{"formula": "LaYCu4", "sg": "F-43m", "xc": "DFT (PBEsol)", "Drude ħω_p (rms average over x, y and z) [eV]": 4.015, "orientationally averaged ρλ figure of merit [10⁻¹⁶ Ω m²]": 9.500, "ν_VRH": 0.367, "speed of sound (longitudinal, polycrystalline) [km/s]": 3.974, "v_t (polycrystal) [km/s]": 1.822, "θ_D from the mean sound velocity [K]": 237.6}
{"formula": "ZrPtGe", "sg": "P6_3mc, #186", "xc": "DFT (PBEsol)", "remark": "doubtful", "Drude ħω_p (rms average over x, y and z) [eV]": 2.321, "basal-plane Drude plasma energy ħω_p [eV]": 2.541, "bare c-axis plasma frequency ω_p,c [eV]": 1.803}